| crystal | symmetry | functional | remark | result |
|---|---|---|---|---|
| silicon monoselenide (SiSe) | Cmc2₁, No. 36 | r²SCAN | signs depend on the cell's orientation | second-harmonic generation coefficient d33 -1350 pm/V; second-harmonic generation coefficient d31 -41.8 pm/V; second-harmonic generation coefficient d32 -10.6 pm/V |
| BiAlSe₃ | Ama2, No. 40 | r²SCAN | signs depend on the cell's orientation | second-harmonic generation coefficient d32 19.6 pm/V; second-harmonic generation coefficient d33 -16.5 pm/V; second-harmonic generation coefficient d31 4.11 pm/V |
| KSmP2S6 | P21 | r²SCAN | signs depend on the cell's orientation | second-harmonic generation coefficient d22 -6.19 pm/V; second-harmonic generation coefficient d16 -1.74 pm/V; second-harmonic generation coefficient d14 0.85 pm/V; second-harmonic generation coefficient d23 0.69 pm/V |
| LiZn(CO₃)(OH) | Pmn2₁, No. 31 | r²SCAN | signs depend on the cell's orientation | second-harmonic generation coefficient d33 2.13 pm/V; second-harmonic generation coefficient d32 -1.15 pm/V; second-harmonic generation coefficient d31 -0.06 pm/V |
| Cu2ZnSiSeS3 | Cm | r²SCAN | signs depend on the cell's orientation | second-harmonic generation coefficient d31 6.41 pm/V; second-harmonic generation coefficient d33 4.91 pm/V; second-harmonic generation coefficient d32 -2.97 pm/V; second-harmonic generation coefficient d13 1.81 pm/V; second-harmonic generation coefficient d11 -1.22 pm/V; second-harmonic generation coefficient d12 0.50 pm/V |
| ZrSeS | P3m1, No. 156 | r²SCAN | signs depend on the cell's orientation | second-harmonic generation coefficient d22 68.8 pm/V; second-harmonic generation coefficient d33 -19.3 pm/V; second-harmonic generation coefficient d31 14.6 pm/V |
| ScGaMoO6 | P42nm | r²SCAN | signs depend on the cell's orientation | second-harmonic generation coefficient d33 -7.93 pm/V; second-harmonic generation coefficient d31 -5.19 pm/V |
| magnesium hafnate (MgHfO₃) | R3c, No. 161 | r²SCAN | signs depend on the cell's orientation | second-harmonic generation coefficient d33 -5.59 pm/V; second-harmonic generation coefficient d22 1.56 pm/V; second-harmonic generation coefficient d31 0.66 pm/V |
| InGa₂F₉ | P321, No. 150 | r²SCAN | signs depend on the cell's orientation | second-harmonic generation coefficient d11 0.17 pm/V |
| SrIn(BF₄)F₂ | P1, No. 1 | r²SCAN | signs depend on the cell's orientation | second-harmonic generation coefficient d32 0.38 pm/V; second-harmonic generation coefficient d12 0.36 pm/V; second-harmonic generation coefficient d22 -0.20 pm/V; second-harmonic generation coefficient d23 0.07 pm/V |
| Nb2Co2InSb | I-42d | r²SCAN | signs depend on the cell's orientation | second-harmonic generation coefficient d14 -88.0 pm/V |
| BaAu2SiSe4 | I222 | r²SCAN | signs depend on the cell's orientation | second-harmonic generation coefficient d14 12.7 pm/V |
| Mg2GaPN4 | Pmn21 | r²SCAN | signs depend on the cell's orientation | second-harmonic generation coefficient d33 -1.79 pm/V; second-harmonic generation coefficient d32 1.65 pm/V; second-harmonic generation coefficient d31 0.71 pm/V |
| ZnInGaSe₃S | P1, No. 1 | r²SCAN | signs depend on the cell's orientation | second-harmonic generation coefficient d14 28.9 pm/V; second-harmonic generation coefficient d32 -3.13 pm/V; second-harmonic generation coefficient d31 2.63 pm/V; second-harmonic generation coefficient d12 2.54 pm/V; second-harmonic generation coefficient d13 -2.01 pm/V; second-harmonic generation coefficient d11 -1.58 pm/V |
| InGa₇N₈ | Cm, No. 8 | r²SCAN | signs depend on the cell's orientation | second-harmonic generation coefficient d11 3.04 pm/V; second-harmonic generation coefficient d13 -1.76 pm/V; second-harmonic generation coefficient d12 -1.71 pm/V; second-harmonic generation coefficient d32 -1.60 pm/V; second-harmonic generation coefficient d33 1.55 pm/V; second-harmonic generation coefficient d31 -0.11 pm/V |
| BaAg₂GeSeS₃ | Cm, No. 8 | r²SCAN | signs depend on the cell's orientation | second-harmonic generation coefficient d12 11.3 pm/V; second-harmonic generation coefficient d13 -7.76 pm/V; second-harmonic generation coefficient d33 1.44 pm/V; second-harmonic generation coefficient d31 0.73 pm/V; second-harmonic generation coefficient d32 0.59 pm/V; second-harmonic generation coefficient d11 0.13 pm/V |
| MgHgSi₂As₄ | I-4, No. 82 | r²SCAN | signs depend on the cell's orientation | second-harmonic generation coefficient d14 129 pm/V; second-harmonic generation coefficient d31 -14.4 pm/V |
| calcium carbonate (CaCO₃) | P321, No. 150 | r²SCAN | signs depend on the cell's orientation | second-harmonic generation coefficient d11 0.94 pm/V |
| CsMgPO4·6H2O | F-43m | r²SCAN | signs depend on the cell's orientation | second-harmonic generation coefficient d14 0.99 pm/V |
| BiGa2Al(BO3)4 | C2 | r²SCAN | signs depend on the cell's orientation | second-harmonic generation coefficient d22 3.50 pm/V; second-harmonic generation coefficient d16 -2.00 pm/V; second-harmonic generation coefficient d23 -1.68 pm/V; second-harmonic generation coefficient d14 1.68 pm/V |
| Ag₂PbGeS₄ | Ama2, No. 40 | r²SCAN | signs depend on the cell's orientation | second-harmonic generation coefficient d31 -25.7 pm/V; second-harmonic generation coefficient d32 17.4 pm/V; second-harmonic generation coefficient d33 -6.84 pm/V |
| MgBe₂S₃ | Cc, No. 9 | r²SCAN | signs depend on the cell's orientation | second-harmonic generation coefficient d11 1.92 pm/V; second-harmonic generation coefficient d33 -1.88 pm/V; second-harmonic generation coefficient d12 -1.79 pm/V; second-harmonic generation coefficient d32 1.33 pm/V; second-harmonic generation coefficient d31 1.33 pm/V; second-harmonic generation coefficient d13 -0.16 pm/V |